At the r2SCAN meta-GGA level, Cu$_{4}$Nb$_{3}$Si$_{4}$ [Immm, no. 71] shows an absorption of a small sphere in water (400 to 700 nm) of 9.8 μm²/μm³ and an absorption of a small sphere in water (700 to 1350 nm) of 4.5 μm²/μm³.
According to r2SCAN meta-GGA, BaH$_{4}$Pd [Cmcm, no. 63] has an absorption of a small sphere in water (400 to 700 nm) of 30 μm²/μm³ and an absorption of a small sphere in water (700 to 1350 nm) of 13 μm²/μm³.
At the r2SCAN meta-GGA level, CaLa$_{2}$Mg [P4/mmm, no. 123] shows an absorption of a small sphere in water (400 to 700 nm) of 27 μm²/μm³ and an absorption of a small sphere in water (700 to 1350 nm) of 4.9 μm²/μm³.
At the r2SCAN meta-GGA level, Co$_{3}$Ga [P6$_{3}$/mmc, no. 194] shows an absorption of a small sphere in water (400 to 700 nm) of 18 μm²/μm³ and an absorption of a small sphere in water (700 to 1350 nm) of 4.1 μm²/μm³.
At the r2SCAN meta-GGA level, GaRhSn [F$\bar{4}$3m, no. 216] shows an absorption of a small sphere in water (400 to 700 nm) of 21 μm²/μm³ and an absorption of a small sphere in water (700 to 1350 nm) of 4.9 μm²/μm³.
According to r2SCAN meta-GGA, Al$_{2}$CuMnRh$_{2}$Ti$_{2}$ [P$\bar{4}$m2, no. 115] has an absorption of a small sphere in water (400 to 700 nm) of 10 μm²/μm³ and an absorption of a small sphere in water (700 to 1350 nm) of 3.8 μm²/μm³.
According to r2SCAN meta-GGA, La2Cu3Ga4Sn [P-4m2] has an absorption of a small sphere in water (400 to 700 nm) of 14 μm²/μm³ and an absorption of a small sphere in water (700 to 1350 nm) of 5.9 μm²/μm³.
At the r2SCAN meta-GGA level, Ag$_{3}$AuSc [Cm, no. 8] shows an absorption of a small sphere in water (400 to 700 nm) of 17 μm²/μm³ and an absorption of a small sphere in water (700 to 1350 nm) of 3.7 μm²/μm³.
According to r2SCAN meta-GGA, InLa$_{6}$Zn$_{5}$ [Cmmm, no. 65] has an absorption of a small sphere in water (400 to 700 nm) of 19 μm²/μm³ and an absorption of a small sphere in water (700 to 1350 nm) of 4.7 μm²/μm³.
At the r2SCAN meta-GGA level, Rh$_{2}$Ru$_{3}$V$_{3}$ [Pmmm, no. 47] shows an absorption of a small sphere in water (400 to 700 nm) of 6.5 μm²/μm³ and an absorption of a small sphere in water (700 to 1350 nm) of 3.0 μm²/μm³.
According to r2SCAN meta-GGA, Rh$_{2}$Sn$_{4}$Sr$_{3}$ [C2/m, no. 12] has an absorption of a small sphere in water (400 to 700 nm) of 20 μm²/μm³ and an absorption of a small sphere in water (700 to 1350 nm) of 6.8 μm²/μm³.
At the r2SCAN meta-GGA level, Ba2AuZn4Al3 [P-4m2] shows an absorption of a small sphere in water (400 to 700 nm) of 20 μm²/μm³ and an absorption of a small sphere in water (700 to 1350 nm) of 5.5 μm²/μm³.
At the r2SCAN meta-GGA level, As$_{3}$S$_{4}$Y$_{8}$ [C2/m, no. 12] shows an absorption of a small sphere in water (400 to 700 nm) of 25 μm²/μm³ and an absorption of a small sphere in water (700 to 1350 nm) of 12 μm²/μm³.
According to r2SCAN meta-GGA, Cr$_{2}$Si$_{3}$Ti$_{3}$ [P6$_{3}$/mcm, no. 193] has an absorption of a small sphere in water (400 to 700 nm) of 13 μm²/μm³ and an absorption of a small sphere in water (700 to 1350 nm) of 4.1 μm²/μm³.
According to r2SCAN meta-GGA, Hg$_{2}$K [Imma, no. 74] has an absorption of a small sphere in water (400 to 700 nm) of 16 μm²/μm³ and an absorption of a small sphere in water (700 to 1350 nm) of 20 μm²/μm³.
According to r2SCAN meta-GGA, Fe$_{2}$GaSc [Pmma, no. 51] has an absorption of a small sphere in water (400 to 700 nm) of 16 μm²/μm³ and an absorption of a small sphere in water (700 to 1350 nm) of 5.1 μm²/μm³.
At the r2SCAN meta-GGA level, Co$_{4}$IrNb [F$\bar{4}$3m, no. 216] shows an absorption of a small sphere in water (400 to 700 nm) of 10 μm²/μm³ and an absorption of a small sphere in water (700 to 1350 nm) of 3.6 μm²/μm³.
At the r2SCAN meta-GGA level, Cu$_{2}$MgZn [P4/mmm, no. 123] shows an absorption of a small sphere in water (400 to 700 nm) of 18 μm²/μm³ and an absorption of a small sphere in water (700 to 1350 nm) of 1.7 μm²/μm³.
According to r2SCAN meta-GGA, AcPbPt$_{2}$ [Pmma, no. 51] has an absorption of a small sphere in water (400 to 700 nm) of 17 μm²/μm³ and an absorption of a small sphere in water (700 to 1350 nm) of 5.4 μm²/μm³.
According to r²SCAN+rVV10, La$_{6}$S$_{5}$Se [C2/m, no. 12] has an absorption of a small sphere in water (400 to 700 nm) of 46 μm²/μm³ and an absorption of a small sphere in water (700 to 1350 nm) of 11 μm²/μm³.
At the r2SCAN meta-GGA level, Zr10In3Bi3 [P-62m] shows an absorption of a small sphere in water (400 to 700 nm) of 16 μm²/μm³ and an absorption of a small sphere in water (700 to 1350 nm) of 4.6 μm²/μm³.
At the r2SCAN meta-GGA level, ScTi$_{2}$Zr$_{3}$ [P$\bar{6}$2m, no. 189] shows an absorption of a small sphere in water (400 to 700 nm) of 13 μm²/μm³ and an absorption of a small sphere in water (700 to 1350 nm) of 3.9 μm²/μm³.
According to r2SCAN meta-GGA, CuSbSc$_{2}$ [Amm2, no. 38] has an absorption of a small sphere in water (400 to 700 nm) of 16 μm²/μm³ and an absorption of a small sphere in water (700 to 1350 nm) of 7.0 μm²/μm³.
According to r2SCAN meta-GGA, InZn$_{12}$ [I4/mmm, no. 139] has an absorption of a small sphere in water (400 to 700 nm) of 4.6 μm²/μm³ and an absorption of a small sphere in water (700 to 1350 nm) of 1.1 μm²/μm³.